| Crystal | Space group | System | Functional | Remark | Result |
|---|---|---|---|---|---|
| Be2Sn2As3P | C2 | Sn antisite on the Be site (Sn_{Be}) | r2SCAN with HSE06 band edges | further charges may be stable | (2+/0) transition level above the valence band 1.19 eV; (2+/0) transition level below the conduction band 0.18 eV |
| Sr2Zn7F18 | P-1 | - | r2SCAN meta-GGA | - | E_form -2.94 eV atom⁻¹ |
| Ba2Mg3F10 | C2/m | - | r2SCAN meta-GGA | - | elastic constant C46 3.1 GPa |
| ordered YAs0.5P0.5 | R-3m | - | r2SCAN meta-GGA | - | L* value 66; CIE a* 2; CIELAB b* (+ yellow, − blue) 1; CIELAB chroma C* 2 |
| LaNi | Cmcm | - | r2SCAN meta-GGA | - | ε″ (interband, 0.5 eV) 38; ε″ (interband, 0.75 eV) 32; ε″ (interband, 1 eV) 29; ε″ (interband, 1.25 eV) 29; ε″ (interband, 1.5 eV) 25; ε″ (interband, 2 eV) 24 |
| BaLaAlO4 | P2_12_12_1 | 600 K | r2SCAN meta-GGA | - | cutoff frequency for 50% of the phonon heat transport 51 cm-1; cutoff frequency for 90% of the phonon heat transport 246 cm-1 |
| NiRuIr | Ama2 | - | r2SCAN meta-GGA | - | Bader partial charge averaged over Ni sites 0.15 e; Bader partial charge averaged over Ru sites 0.18 e; Bader partial charge averaged over Ir sites -0.33 e |
| TaZrC | P31m | - | optB86b-vdW | - | E_form -0.57 eV atom⁻¹ |
| MgCd2ZnSe4 | P3m1 | - | GGA-PBEsol | - | B0 53 GPa |
| VMnNiPt | Pmmm | - | r2SCAN meta-GGA | - | B0 180 GPa |
| ordered Ba0.75Sr0.25Te | Cmmm | - | r2SCAN+rVV10 | - | E above hull 9 meV/atom; atomization energy per atom 4.42 eV atom⁻¹; ρ_calc 5.03 g/cm3; E_form (SOC) -2.079 eV atom⁻¹ |
| BaSr2(AsO4)2 | R-3m | vacant O site (Va_{O}), Wyckoff site 18h, x = 0.16, y = 0.84, z = 0.56 | r2SCAN with HSE06 band edges | further charges may be stable; The perfect crystal gains by a distortion that a defect or a carrier set off in another calculation, so it is probably unstable at 0 K, and these numbers are for the undistorted form | ZPL position for electron capture by a center of charge +2 3.37 eV; structural relaxation energy after a defect of charge +2 captures an electron 2.84 eV; average phonon energy for electron capture in charge state +2 27 meV; Huang–Rhys factor S (lower bound, electron capture, q = +2) 106.4; classical barrier for nonradiative electron capture in the +2 charge state 0.02 eV |